1. TeAsI [P3m1]: vdW-DF unit cell volume 109.4 Å³, number of formula units Z 1
2. B₂NP [R3m]: DFT (PBE) unit cell volume (hexagonal axes, 12 atoms) 106.4 Å³, volume per atom 8.868 Å³
3. Hf₄InGaN₂ [P-6m2]: DFT-LDA unit cell volume (8 atoms) 122.9 Å³
4. Ag₆Hg₂ZrTiNb₆O₂₄ [R3]: r2SCANh unit cell volume (hexagonal axes, 120 atoms) 1465 Å³
5. Ta₂CoRh₃ [P-1]: SevenNet-0 (machine-learned potential) unit cell volume (6 atoms) 89.18 Å³
6. Ga₃P₂Sb [P3m1]: AM05 unit cell volume (Z = 1) 139.7 Å³
7. CuZn4PS3 [P3m1]: r2SCAN meta-GGA unit cell volume (Z = 1) 167.3 Å³, volume per atom 18.59 Å³
8. CuCd₂V₂O₈ [P-1]: r2SCAN meta-GGA unit cell volume 169.8 Å³, number of formula units Z 1